DFT results

Q: What does r2SCAN give for RbCd3(CO3)4 (R32)?
A: The hull distance is 65 meV per atom, the cohesive energy is 4.89 eV per atom, the density of states at the Fermi energy is 0.30 per eV per atom, the γ$_{bare}$ is 14.2 mJ/(mol K²) and the crystal density is 4.22 g/cc.

Q: What does r2SCAN give for Ca$_{5}$Ru$_{2}$N$_{6}$ (#15)?
A: The hull distance is 70 meV per atom, the cohesive energy is 4.70 eV per atom, the density of states at the Fermi energy is 0.37 per eV per atom, the γ$_{bare}$ is 11.4 mJ/(mol K²) and the crystal density is 4.10 g/cc.

Task: estimate the r2SCAN result for SrMgZn$_{2}$Ga (#107).
Answer: hull distance 101 meV per atom, cohesive energy 2.08 eV per atom, density of states at the Fermi energy 0.44 per eV per atom, γ$_{bare}$ 5.20 mJ/(mol K²) and crystal density 4.68 g/cc

Q: What does r2SCAN give for PbCePuO2 (I4mm)?
A: The hull distance is 1 meV per atom, the cohesive energy is 5.74 eV per atom, the density of states at the Fermi energy is 0.92 per eV per atom, the γ$_{bare}$ is 10.80 mJ/(mol K²), the crystal density is 9.62 g/cc and the SOC-corrected formation energy is -2.624 eV per atom.

Q: What does r2SCAN give for Sr5Bi3O12 (P-1)?
A: The hull distance is 8 meV per atom, the cohesive energy is 4.64 eV per atom, the density of states at the Fermi energy is 0.14 per eV per atom, the γ$_{bare}$ is 6.8 mJ/(mol K²), the crystal density is 6.75 g/cc and the SOC-corrected formation energy is -2.075 eV per atom.

Task: estimate the r2SCAN result for FeNi$_{2}$Rh (#119).
Answer: hull distance 46 meV per atom, cohesive energy 4.94 eV per atom, density of states at the Fermi energy 0.77 per eV per atom, γ$_{bare}$ 7.32 mJ/(mol K²) and crystal density 9.63 g/cc

Q: What does r2SCAN give for CaLaPd$_{4}$In$_{2}$ (#187)?
A: The hull distance is 14 meV per atom, the cohesive energy is 4.19 eV per atom, the density of states at the Fermi energy is 0.51 per eV per atom, the γ$_{bare}$ is 9.60 mJ/(mol K²) and the crystal density is 8.10 g/cc.

Task: estimate the r2SCAN result for VWMo$_{3}$ (#63).
Answer: hull distance 7 meV per atom, cohesive energy 5.99 eV per atom, density of states at the Fermi energy 0.42 per eV per atom, γ$_{bare}$ 4.95 mJ/(mol K²), crystal density 11.42 g/cc and SOC-corrected formation energy -0.082 eV per atom

Task: estimate the r2SCAN result for Hf$_{4}$CoNiAs$_{2}$ (#6).
Answer: hull distance 8 meV per atom, cohesive energy 5.88 eV per atom, density of states at the Fermi energy 0.45 per eV per atom, γ$_{bare}$ 8.48 mJ/(mol K²), crystal density 11.93 g/cc and SOC-corrected formation energy -0.815 eV per atom

Task: estimate the r2SCAN result for NbCuSi2 (P4/nmm).
Answer: hull distance 0.0 meV per atom, cohesive energy 5.37 eV per atom, density of states at the Fermi energy 0.15 per eV per atom, γ$_{bare}$ 1.44 mJ/(mol K²) and crystal density 6.32 g/cc

Q: What does r2SCAN give for SrCaGa$_{3}$ (#63)?
A: The hull distance is 11 meV per atom, the cohesive energy is 3.04 eV per atom, the density of states at the Fermi energy is 0.47 per eV per atom, the γ$_{bare}$ is 5.55 mJ/(mol K²) and the crystal density is 4.30 g/cc.

Q: What does r2SCAN give for ScZr2Bi (Cmcm)?
A: The hull distance is 0.0 meV per atom, the cohesive energy is 4.88 eV per atom, the density of states at the Fermi energy is 0.92 per eV per atom, the γ$_{bare}$ is 8.64 mJ/(mol K²), the crystal density is 7.43 g/cc and the SOC-corrected formation energy is -0.431 eV per atom.

Task: estimate the r2SCAN result for BaCu2In (P63/mmc).
Answer: hull distance 89 meV per atom, cohesive energy 3.26 eV per atom, density of states at the Fermi energy 0.55 per eV per atom, γ$_{bare}$ 5.20 mJ/(mol K²) and crystal density 6.26 g/cc

Task: estimate the r2SCAN result for CuCoPdS$_{4}$ (#74).
Answer: hull distance 0.0 meV per atom, cohesive energy 3.95 eV per atom, density of states at the Fermi energy 0.04 per eV per atom, γ$_{bare}$ 0.70 mJ/(mol K²) and crystal density 5.21 g/cc

Task: estimate the r2SCAN result for Ca$_{2}$MgAg$_{3}$ (#164).
Answer: hull distance 40 meV per atom, cohesive energy 2.65 eV per atom, density of states at the Fermi energy 0.51 per eV per atom, γ$_{bare}$ 7.14 mJ/(mol K²) and crystal density 5.19 g/cc

Q: What does r2SCAN give for Pt2AlSn4 (R-3m)?
A: The hull distance is 87 meV per atom, the cohesive energy is 4.42 eV per atom, the density of states at the Fermi energy is 0.23 per eV per atom, the γ$_{bare}$ is 3.85 mJ/(mol K²), the crystal density is 9.66 g/cc and the SOC-corrected formation energy is -0.404 eV per atom.

Q: What does r2SCAN give for Ca$_{2}$LaSn (#123)?
A: The hull distance is 94 meV per atom, the cohesive energy is 3.32 eV per atom, the density of states at the Fermi energy is 0.54 per eV per atom, the γ$_{bare}$ is 5.08 mJ/(mol K²), the crystal density is 4.32 g/cc and the SOC-corrected formation energy is -0.482 eV per atom.

Q: What does r2SCAN+rVV10 give for AgBi$_{2}$GeTe$_{4}$ (#10)?
A: The hull distance is 98 meV per atom, the cohesive energy is 2.89 eV per atom, the density of states at the Fermi energy is 0.56 per eV per atom, the γ$_{bare}$ is 10.48 mJ/(mol K²), the crystal density is 7.89 g/cc and the SOC-corrected formation energy is -0.081 eV per atom.

Task: estimate the r2SCAN result for Sc$_{3}$S$_{4}$ (#12).
Answer: hull distance 45 meV per atom, cohesive energy 5.59 eV per atom, density of states at the Fermi energy 0.38 per eV per atom, γ$_{bare}$ 6.30 mJ/(mol K²) and crystal density 3.04 g/cc

Task: estimate the r2SCAN result for LaY4 (Cmmm).
Answer: hull distance 53 meV per atom, cohesive energy 4.03 eV per atom, density of states at the Fermi energy 1.19 per eV per atom, γ$_{bare}$ 14.00 mJ/(mol K²) and crystal density 4.78 g/cc

Q: What does r2SCAN give for AuGe$_{2}$ (#15)?
A: The hull distance is 112 meV per atom, the cohesive energy is 3.62 eV per atom, the density of states at the Fermi energy is 0.35 per eV per atom, the γ$_{bare}$ is 2.46 mJ/(mol K²), the crystal density is 8.44 g/cc and the SOC-corrected formation energy is 0.104 eV per atom.

Q: What does r2SCAN give for VNi$_{2}$Pt$_{2}$ (#12)?
A: The hull distance is 68 meV per atom, the cohesive energy is 5.40 eV per atom, the density of states at the Fermi energy is 1.03 per eV per atom, the γ$_{bare}$ is 12.15 mJ/(mol K²), the crystal density is 14.36 g/cc and the SOC-corrected formation energy is -0.330 eV per atom.

Q: What does r2SCAN give for Zr$_{2}$IrGa$_{2}$ (#127)?
A: The hull distance is 36 meV per atom, the cohesive energy is 5.65 eV per atom, the density of states at the Fermi energy is 0.54 per eV per atom, the γ$_{bare}$ is 6.35 mJ/(mol K²), the crystal density is 9.76 g/cc and the SOC-corrected formation energy is -0.814 eV per atom.

Task: estimate the r2SCAN+rVV10 result for La$_{4}$Bi$_{2}$O (#139).
Answer: hull distance 81 meV per atom, cohesive energy 5.16 eV per atom, density of states at the Fermi energy 0.64 per eV per atom, γ$_{bare}$ 10.57 mJ/(mol K²), crystal density 7.90 g/cc and SOC-corrected formation energy -1.592 eV per atom

Q: What does r2SCAN give for Nb$_{4}$ZnC$_{2}$P (#187)?
A: The hull distance is 54 meV per atom, the cohesive energy is 6.39 eV per atom, the density of states at the Fermi energy is 0.29 per eV per atom, the γ$_{bare}$ is 5.44 mJ/(mol K²) and the crystal density is 7.23 g/cc.

Task: estimate the r2SCAN result for La2FeZnN (P4/mmm).
Answer: hull distance 79 meV per atom, cohesive energy 4.43 eV per atom, density of states at the Fermi energy 0.36 per eV per atom, γ$_{bare}$ 4.30 mJ/(mol K²) and crystal density 6.59 g/cc

Task: estimate the r2SCAN result for BaIr$_{6}$Ga$_{12}$ (#166).
Answer: hull distance 1 meV per atom, cohesive energy 4.68 eV per atom, density of states at the Fermi energy 0.26 per eV per atom, γ$_{bare}$ 11.8 mJ/(mol K²), crystal density 10.76 g/cc and SOC-corrected formation energy -0.519 eV per atom

Q: What does r2SCAN give for PdPuOTe$_{2}$ (#129)?
A: The hull distance is 3 meV per atom, the cohesive energy is 4.57 eV per atom, the density of states at the Fermi energy is 0.94 per eV per atom, the γ$_{bare}$ is 11.00 mJ/(mol K²), the crystal density is 9.30 g/cc and the SOC-corrected formation energy is -1.629 eV per atom.

Task: estimate the r2SCAN result for Pd$_{2}$Au$_{3}$Bi$_{2}$ (#2).
Answer: hull distance 87 meV per atom, cohesive energy 3.37 eV per atom, density of states at the Fermi energy 0.39 per eV per atom, γ$_{bare}$ 6.44 mJ/(mol K²), crystal density 14.16 g/cc and SOC-corrected formation energy -0.031 eV per atom

Task: estimate the r2SCAN result for Ti5Ru6Sn (Immm).
Answer: hull distance 8 meV per atom, cohesive energy 6.14 eV per atom, density of states at the Fermi energy 0.12 per eV per atom, γ$_{bare}$ 3.4 mJ/(mol K²), crystal density 9.05 g/cc and SOC-corrected formation energy -0.765 eV per atom

Task: estimate the r2SCAN result for Co$_{3}$Zn$_{10}$ (#42).
Answer: hull distance 14 meV per atom, cohesive energy 2.27 eV per atom, density of states at the Fermi energy 0.31 per eV per atom, γ$_{bare}$ 9.5 mJ/(mol K²) and crystal density 8.06 g/cc

Task: estimate the r2SCAN+rVV10 result for Sr2Au3ZnSb4 (P-4m2).
Answer: hull distance 103 meV per atom, cohesive energy 3.36 eV per atom, density of states at the Fermi energy 0.20 per eV per atom, γ$_{bare}$ 4.6 mJ/(mol K²), crystal density 8.63 g/cc and SOC-corrected formation energy -0.546 eV per atom